| formula | space group | method | result | measured |
|---|---|---|---|---|
| TaI3Br | P-1 | r²SCAN+rVV10 | ρ_calc 6.13 g cm⁻³; energy relative to the most stable decomposition products 8 meV per atom; atomisation energy per atom 3.50 eV/atom | - |
| YBiMn2O6 | R3 | r²SCAN+U | ρ_calc 7.00 g cm⁻³; energy relative to the most stable decomposition products 59 meV per atom | - |
| NbTcO4 | P21 | DFT (r2SCAN) | ρ_calc 6.26 g cm⁻³; energy relative to the most stable decomposition products 0 meV per atom; atomisation energy per atom 6.32 eV/atom | - |
| SnH4 | I4/mmm | rev-vdW-DF2 | ρ_calc 4.48 g cm⁻³; energy relative to the most stable decomposition products 431 meV per atom; density of states at the Fermi level 0.10 per eV per atom | - |
| brucite-type Cd(OH)2 | - | r²SCAN+rVV10 | ρ_calc 5.01 g cm⁻³; energy relative to the most stable decomposition products -21 meV per atom; atomisation energy per atom 3.53 eV/atom | density = 4.79 g/cm³ (given as specific gravity) |
| ScRe4Si2 | Cmmm | DFT (r2SCAN) | ρ_calc 12.57 g cm⁻³; energy relative to the most stable decomposition products 98 meV per atom; atomisation energy per atom 6.60 eV/atom; density of states at the Fermi level 0.61 per eV per atom | - |
| CdCl2 | Pnnm | r²SCAN+rVV10 | ρ_calc 4.17 g cm⁻³; energy relative to the most stable decomposition products 17 meV per atom; atomisation energy per atom 2.73 eV/atom | CdCl2 (R-3m): density = 4.05 g/cm³ (298 K), cohesive energy = 2.53 eV per atom |
| NiThTe | P-3m1 | r²SCAN+rVV10 | ρ_calc 8.41 g cm⁻³; energy relative to the most stable decomposition products 227 meV per atom; atomisation energy per atom 5.35 eV/atom; density of states at the Fermi level 0.70 per eV per atom | - |
| BaNi2P2 | I4/mmm | DFT (r2SCAN) | ρ_calc 5.74 g cm⁻³; energy relative to the most stable decomposition products -6 meV per atom; atomisation energy per atom 4.50 eV/atom; density of states at the Fermi level 0.67 per eV per atom | - |
| La2TiO5 | Pnma | DFT (r2SCAN) | ρ_calc 5.44 g cm⁻³; energy relative to the most stable decomposition products -24 meV per atom; atomisation energy per atom 7.02 eV/atom | density = 5500 kg/m³ |
| Li5AsO5 | C2/m | DFT (r2SCAN) | ρ_calc 3.32 g cm⁻³; energy relative to the most stable decomposition products 102 meV per atom; atomisation energy per atom 4.23 eV/atom | - |
| CsSbO2 | C2/c | r²SCAN+rVV10 | ρ_calc 5.16 g cm⁻³; energy relative to the most stable decomposition products -39 meV per atom; atomisation energy per atom 4.00 eV/atom | - |
| TiBeP | Pnma | DFT (r2SCAN) | ρ_calc 4.10 g cm⁻³; energy relative to the most stable decomposition products 158 meV per atom; atomisation energy per atom 4.68 eV/atom; density of states at the Fermi level 0.56 per eV per atom | - |
| InIrSe | Pmn21 | DFT (PBE) | ρ_calc 10.48 g cm⁻³; energy relative to the most stable decomposition products 132 meV per atom; atomisation energy per atom 4.31 eV/atom | - |
| Cs2AuSn2 | I-4 | DFT (r2SCAN) | ρ_calc 5.22 g cm⁻³; energy relative to the most stable decomposition products 81 meV per atom; atomisation energy per atom 2.58 eV/atom | - |
| PH2Cl2 | R3m | r²SCAN+D4 | ρ_calc 1.66 g cm⁻³ | - |